Cs2AgSbCl6 double perovskite [Fm-3m] / r2SCAN / cell volume V (Z = 4): 1223 Å³
Cd4SSe3 [Pmm2] / r2SCAN / unit cell volume (8 atoms): 223.5 Å³
Pb$_{3}$SeO$_{6}$ [R$\bar{3}$, #148] / SevenNet-l3i5 (machine-learned potential) / cell volume V (hexagonal axes): 452.5 Å³ / number of atoms in the cell: 30
Cs2Pt3NpS6 [Fmmm] / r2SCAN+rVV10 / unit cell volume: 2476 Å³ / number of formula units Z: 8
rutile HfO$_{2}$ / PBE / unit-cell volume (Z = 2): 76.31 Å³
Na2CoGeO4 [P2/c] / r2SCAN+U / volume of the conventional unit cell (16 atoms): 165.1 Å³
Ba$_{8}$PdBi$_{5}$ [I$\bar{4}$, #82] / r2SCAN+rVV10 / cell volume (28 atoms): 1151 Å³
Ca$_{2}$PdAu [Cmmm, #65] / HSEsol / unit-cell volume (8 atoms): 178.3 Å³
SrMgSn$_{2}$Se$_{4}$ [P2/m, #10] / PET-OMAD-S (machine-learned potential) / unit cell volume (8 atoms): 209.2 Å³ / volume per atom: 26.14 Å³
In5As2Sb3 [Cm] / PET-MAD-S 1.6+D3(BJ) (machine-learned potential) / unit-cell volume: 633.1 Å³ / number of formula units Z: 2
Ba$_{3}$In$_{2}$Bi$_{4}$ [C2/m, #12] / PET-OMAD-S (machine-learned potential) / unit cell volume: 671.3 Å³ / number of formula units Z: 2
SnS$_{2}$ [Fd$\bar{3}$m, #227] / r2SCAN / cell volume: 1135 Å³ / number of atoms in the cell: 48
CuAl3Si2O10 [Pca21] / r2SCAN / unit cell volume (Z = 4): 675.2 Å³
BeCuAs [R$\bar{3}$m, #166] / PBEsol / volume of the conventional unit cell (hexagonal axes, Z = 6): 249.2 Å³
YHf4N6 [C2/m] / r2SCAN / unit cell volume: 285.6 Å³ / number of atoms in the cell: 22 / volume per atom: 12.98 Å³
ZrWSn2S8 [C2/m] / HSE12s+SOC / conventional cell volume (Z = 2): 557.1 Å³
alpha-PbO2-type SnO$_{2}$ / vdW-DF3-opt2 / cell volume (12 atoms): 145.5 Å³
Li2NdCuOSeS [P4/nmm] / r2SCAN+rVV10 / cell volume: 231.3 Å³ / number of formula units Z: 2
TiNiAl [Amm2] / SevenNet-l3i5 (machine-learned potential) / cell volume V (24 atoms): 335.4 Å³
RaCaDy4O8 [Pmc21] / PBE0 / cell volume V: 421.4 Å³ / number of atoms in the cell: 28
Pt$_{2}$Co$_{3}$Rh [Pmm2, #25] / MACE-MPA-0 (machine-learned potential) / conventional cell volume (Z = 1): 80.24 Å³ / volume per atom: 13.37 Å³
Sc$_{2}$IrZn [Fm$\bar{3}$m, #225] / PBEsol / volume of the unit cell: 271.0 Å³ / number of atoms in the cell: 16
InSn2Se4 [I-42d] / PET-MAD-S 1.6 (machine-learned potential) / unit-cell volume (28 atoms): 804.5 Å³
BaNaMg$_{2}$In$_{2}$ [P$\bar{3}$m1, #164] / LAK / volume of the unit cell (6 atoms): 191.3 Å³
ordered CdS$_{0.8}$Te$_{0.2}$ [P3m1, #156] / MACE-MPA-0 (machine-learned potential) / volume of the conventional unit cell (20 atoms): 565.2 Å³
chalcopyrite AgAlSe$_{2}$ / PBE / unit-cell volume (Z = 4): 404.3 Å³
Mg$_{2}$SnGeO$_{4}$ [Cm, #8] / rev-vdW-DF2 / unit-cell volume: 203.3 Å³ / number of formula units Z: 2
C18H18O4 [P-1] / r2SCAN+rVV10 / unit-cell volume (Z = 1): 353.6 Å³
ScN [Fm$\bar{3}$m, #225] / r2SCAN / unit cell volume: 91.77 Å³ / number of atoms in the cell: 8
Y$_{3}$AsS$_{2}$ [P$\bar{3}$m1, #164] / r2SCAN / cell volume V (6 atoms): 133.8 Å³
infinite-layer LaNiO$_{2}$ / r2SCAN+rVV10 / unit cell volume (Z = 1): 51.97 Å³
TaNbC [P3m1, #156] / PET-OMat-S (machine-learned potential) / unit-cell volume: 42.38 Å³ / number of atoms in the cell: 3 / volume per atom: 14.13 Å³